Simulation summary

## YBiPdSe3 (Cmcm, orthorhombic)
r²SCAN+rVV10 results
interband ε2 (0.5 eV): 0.10
interband ε2 (0.75 eV): 1.0
interband ε2 (1 eV): 3.1
interband ε2 (1.25 eV): 6.1
interband ε2 (1.5 eV): 10
interband ε2 (2 eV): 15

## YMg2Pt4Al (R-3m, rhombohedral)
r2SCAN results
interband ε2 (3 eV): 7.1
interband ε2 (5 eV): 6.0

## Rb4AuO (Cmcm)
r²SCAN+rVV10 results
interband ε2 (0.5 eV): 11
interband ε2 (0.75 eV): 5.9
interband ε2 (1 eV): 4.3
interband ε2 (1.25 eV): 4.2
interband ε2 (1.5 eV): 2.1
interband ε2 (2 eV): 1.0

## Sc4RhPd2In (R-3m, rhombohedral)
r2SCAN results
interband ε2 (3 eV): 8.4
interband ε2 (5 eV): 11

## HfNi2Cu (I4/mmm, tetragonal)
r2SCAN results
interband ε2 (3 eV): 16
interband ε2 (5 eV): 14

## BiSb3 (Pmm2)
r²SCAN+rVV10 results
interband ε2 (3 eV): 11
interband ε2 (5 eV): 4.0

## NdCu4Ag (F-43m)
r2SCAN results
interband ε2 (3 eV): 10
interband ε2 (5 eV): 7.2

## TiPd14Ag (P4/mmm)
r2SCAN results
interband ε2 (3 eV): 12
interband ε2 (5 eV): 5.3

## Cu8Al2Ge (C2/m, monoclinic)
r2SCAN results
interband ε2 (3 eV): 11
interband ε2 (5 eV): 7.3

## Mg2Pd3In (P-3m1, trigonal)
r2SCAN results
interband ε2 (3 eV): 5.6
interband ε2 (5 eV): 4.9

## Y4PdGe3 (Pmm2, orthorhombic)
r2SCAN results
interband ε2 (3 eV): 12
interband ε2 (5 eV): 8.5

## Fe2Zn (Cmcm)
r2SCAN results
interband ε2 (0.5 eV): 54
interband ε2 (0.75 eV): 25
interband ε2 (1 eV): 22
interband ε2 (1.25 eV): 22
interband ε2 (1.5 eV): 21
interband ε2 (2 eV): 17

## Pd5GaSe (P4/mmm, tetragonal)
r2SCAN results
interband ε2 (0.5 eV): 46
interband ε2 (0.75 eV): 37
interband ε2 (1 eV): 47
interband ε2 (1.25 eV): 39
interband ε2 (1.5 eV): 41
interband ε2 (2 eV): 21

## Ba3Zn2Al4 (C2/m, monoclinic)
r2SCAN results
interband ε2 (3 eV): 12
interband ε2 (5 eV): 4.8

## Ca6ZnAl (I4/mmm)
r2SCAN results
interband ε2 (3 eV): 4.6
interband ε2 (5 eV): 2.8

## ScMnZn4 (F-43m)
r2SCAN results
interband ε2 (0.5 eV): 90
interband ε2 (0.75 eV): 58
interband ε2 (1 eV): 49
interband ε2 (1.25 eV): 38
interband ε2 (1.5 eV): 29
interband ε2 (2 eV): 18